First-principles data

formula & symmetry & system & method & energy relative to the P$\bar{3}$m1 ordering with 0% unlike pairs [meV/atom] \\
\hline
ordered GaTe$_{0.5}$S$_{0.5}$ & P3m1, trigonal & P3m1 order with 17% unlike pairs & MACE-MPA-0+D3(BJ) (machine-learned potential) & 0.213 \\